First-principles data

Calculations on Ni3Cu7 (No. 8) with r²SCAN yield a unit-cell volume (20 atoms) of 221.9 Å³.

With AM05, we obtain for YScCu2Te4 (No. 10) a unit-cell volume (8 atoms) of 209.9 Å³.

Calculations on K2PtAu3 (R-3m) with r²SCAN yield a unit-cell volume (hexagonal axes) of 388.3 Å³, a number of atoms in the cell of 18 and a volume per atom of 21.57 Å³.

Calculations on ordered Ge0.875Si0.125 (No. 38) with r²SCAN yield a unit-cell volume of 360.3 Å³ and a number of atoms in the cell of 16.